r²SCAN with spin–orbit coupling predicts that monoclinic As2Se3 [P21/c] has a n_i(900 K) of 3.1e+16 cm^-3. HSE06 with spin–orbit coupling predicts that NbRuP [Pnma] has a n_i(300 K) of 7.3e+20 cm^-3, a n_i(600 K) of 8.1e+20 cm^-3 and a n_i(900 K) of 9.6e+20 cm^-3.